{"formula": "Pb2CrSbO6", "sg": "C2/m", "xc": "HSE06", "volume of the unit cell [Å³]": 248.7, "number of atoms in the cell": 20, "volume per atom [Å³]": 12.43}
{"formula": "gadolinium zirconate (Gd2Zr2O7)", "sg": "Fd-3m", "xc": "PBE+U", "volume of the unit cell (88 atoms) [Å³]": 1206, "volume per atom [Å³]": 13.70}
{"formula": "Cu2Zn3O4", "sg": "Cc", "xc": "r2SCAN", "volume of the unit cell [Å³]": 1702, "number of formula units Z": 16}
{"formula": "Cd3Hg3S4Se2", "sg": "Cm", "xc": "SevenNet-0 (machine-learned potential)", "volume of the unit cell (Z = 2) [Å³]": 669.6}
{"formula": "CsZnAs", "sg": "P6_3/mmc", "xc": "PET-OMAD-S (machine-learned potential)", "volume of the unit cell [Å³]": 179.0, "number of formula units Z": 2}
{"formula": "lithium hexafluoroniobate (LiNbF6)", "sg": "C2/m", "xc": "PBEsol", "volume of the unit cell [Å³]": 239.5, "number of formula units Z": 2, "volume per atom [Å³]": 14.97}
{"formula": "Ti3NO3", "sg": "R-3m", "xc": "PBEsol", "volume of the unit cell (hexagonal axes, 42 atoms) [Å³]": 447.7}
{"formula": "Sn2GeSe6", "sg": "R-3", "xc": "PBE+D3(BJ)", "volume of the unit cell (hexagonal axes) [Å³]": 656.4, "number of formula units Z": 3}
{"formula": "Sc4AuCu2Ga", "sg": "R-3m", "xc": "SOGGA", "volume of the unit cell (hexagonal axes, 24 atoms) [Å³]": 420.9}
{"formula": "LiSrNiF6", "sg": "C2/c", "xc": "r2SCAN", "volume of the unit cell (Z = 4) [Å³]": 468.4}
{"formula": "Ag2CuMgF6", "sg": "P21/c", "xc": "r2SCAN+U", "volume of the unit cell (20 atoms) [Å³]": 242.2}
{"formula": "B2 CoAl", "sg": "Pm-3m", "xc": "r2SCAN", "volume of the unit cell (Z = 1) [Å³]": 22.50}